r2SCAN meta-GGA run on VF3, sheet (remark: doubtful: the cells may be in different spin or electronic states, so their differences needn't come from the stated change) finished: theoretical band gap = 0.00 eV